At the r2SCAN level, ScCuSi$_{3}$ (P2/m, no. 10) shows a compression modulus of 112 GPa. At the r2SCAN level, Pd$_{15}$PtSn$_{4}$ (P4/mmm, no. 123) shows a compression modulus of 174 GPa. According to GFN1-xTB (tight binding), ordered Ge$_{0.3}$Si$_{0.7}$ (R3m, no. 160) has a compression modulus of 80 GPa. At the r²SCAN+rVV10 level, K$_{2}$HfBr$_{2}$Cl$_{4}$ (C2/m, no. 12) shows a compression modulus of 16 GPa. According to r2SCAN, TmSnGe (Cmcm, no. 63) has a compression modulus of 74 GPa. At the r2SCAN level, Ti$_{2}$S (Pnma, no. 62) shows a compression modulus of 141 GPa. At the r2SCAN level, half-Heusler ScNiSb shows a compression modulus of 113 GPa. At the r2SCAN level, Pd9GaSn2 (I4mm) shows a compression modulus of 169 GPa. At the r2SCAN level, GdRh$_{4}$B$_{4}$ (P4$_{2}$/nmc, no. 137) shows a compression modulus of 241 GPa. At the r²SCAN+rVV10 level, MgGa$_{2}$Se$_{2}$S$_{2}$ (R$\bar{3}$m, no. 166) shows a compression modulus of 39 GPa. According to HSE06, W2IrPtNi2 (P4mm) has a compression modulus of 281 GPa. At the r2SCAN level, Mg7Si8O22F2 (Pnnm) shows a compression modulus of 94 GPa.